Computed values

Pd15AuBi4 (P4/mmm); r2SCAN meta-GGA; imaginary part of the interband dielectric function at 0.5 eV 62; imaginary part of the interband dielectric function at 0.75 eV 55; imaginary part of the interband dielectric function at 1 eV 53; imaginary part of the interband dielectric function at 1.25 eV 44; imaginary part of the interband dielectric function at 1.5 eV 39; imaginary part of the interband dielectric function at 2 eV 34
zirconium vanadium silicide (ZrVSi) (I4/mmm, #139); r2SCAN meta-GGA; imaginary part of the interband dielectric function at 0.5 eV 45; imaginary part of the interband dielectric function at 0.75 eV 34; imaginary part of the interband dielectric function at 1 eV 32; imaginary part of the interband dielectric function at 1.25 eV 30; imaginary part of the interband dielectric function at 1.5 eV 29; imaginary part of the interband dielectric function at 2 eV 22
intermetallic MgAg8Ga4 (C2/m, #12); r2SCAN meta-GGA; imaginary part of the interband dielectric function at 3 eV 9.2; imaginary part of the interband dielectric function at 5 eV 3.5
intermetallic Ir2Pt (I4/mmm, #139); r2SCAN meta-GGA; imaginary part of the interband dielectric function at 0.5 eV 149; imaginary part of the interband dielectric function at 0.75 eV 108; imaginary part of the interband dielectric function at 1 eV 89; imaginary part of the interband dielectric function at 1.25 eV 59; imaginary part of the interband dielectric function at 1.5 eV 46; imaginary part of the interband dielectric function at 2 eV 29
lanthanum rhodium zinc boride (La2Rh5ZnB2) (P4/mbm, #127); r2SCAN meta-GGA; imaginary part of the interband dielectric function at 3 eV 13; imaginary part of the interband dielectric function at 5 eV 12
intermetallic La2AuSn8 (P4/mmm, #123); r2SCAN meta-GGA; imaginary part of the interband dielectric function at 0.5 eV 157; imaginary part of the interband dielectric function at 0.75 eV 88; imaginary part of the interband dielectric function at 1 eV 63; imaginary part of the interband dielectric function at 1.25 eV 46; imaginary part of the interband dielectric function at 1.5 eV 35; imaginary part of the interband dielectric function at 2 eV 20
ordered Sn3AsTe1.5Se0.5 (C2/m, #12); r2SCAN+rVV10; imaginary part of the interband dielectric function at 0.5 eV 43; imaginary part of the interband dielectric function at 0.75 eV 11; imaginary part of the interband dielectric function at 1 eV 8.2; imaginary part of the interband dielectric function at 1.25 eV 25; imaginary part of the interband dielectric function at 1.5 eV 64; imaginary part of the interband dielectric function at 2 eV 45
Zr3SiO (Cmcm); r2SCAN meta-GGA; imaginary part of the interband dielectric function at 3 eV 13; imaginary part of the interband dielectric function at 5 eV 8.1
intermetallic YPt2Zn2 (P21/m, #11); r2SCAN meta-GGA; imaginary part of the interband dielectric function at 3 eV 12; imaginary part of the interband dielectric function at 5 eV 6.5
intermetallic Ca3Mg2Ag4 (C2/m, #12); r2SCAN meta-GGA; imaginary part of the interband dielectric function at 0.5 eV 95; imaginary part of the interband dielectric function at 0.75 eV 41; imaginary part of the interband dielectric function at 1 eV 21; imaginary part of the interband dielectric function at 1.25 eV 14; imaginary part of the interband dielectric function at 1.5 eV 10; imaginary part of the interband dielectric function at 2 eV 7.1
Ba5BrSe4 (Immm, #71); r2SCAN+rVV10; imaginary part of the interband dielectric function at 0.5 eV 0.55; imaginary part of the interband dielectric function at 0.75 eV 0.22; imaginary part of the interband dielectric function at 1 eV 0.12; imaginary part of the interband dielectric function at 1.25 eV 0.07; imaginary part of the interband dielectric function at 1.5 eV 0.04; imaginary part of the interband dielectric function at 2 eV 0.03
lanthanum telluride (La4Te3) (I-43d, #220); r2SCAN+rVV10; imaginary part of the interband dielectric function at 0.5 eV 71; imaginary part of the interband dielectric function at 0.75 eV 90; imaginary part of the interband dielectric function at 1 eV 44; imaginary part of the interband dielectric function at 1.25 eV 27; imaginary part of the interband dielectric function at 1.5 eV 18; imaginary part of the interband dielectric function at 2 eV 5.4
CaPd5Ga7 (Imm2); r2SCAN meta-GGA; imaginary part of the interband dielectric function at 3 eV 11; imaginary part of the interband dielectric function at 5 eV 7.3
scandium cobalt phosphide (Sc6CoP2) (P-62m, #189); r2SCAN meta-GGA; imaginary part of the interband dielectric function at 3 eV 9.5; imaginary part of the interband dielectric function at 5 eV 8.5
lanthanum silicide (La3Si5) (P-62c, #190); r2SCAN meta-GGA; imaginary part of the interband dielectric function at 0.5 eV 50; imaginary part of the interband dielectric function at 0.75 eV 23; imaginary part of the interband dielectric function at 1 eV 22; imaginary part of the interband dielectric function at 1.25 eV 29; imaginary part of the interband dielectric function at 1.5 eV 25; imaginary part of the interband dielectric function at 2 eV 20
Y2Cu2Ag (Cmmm); r2SCAN meta-GGA; imaginary part of the interband dielectric function at 3 eV 8.5; imaginary part of the interband dielectric function at 5 eV 6.2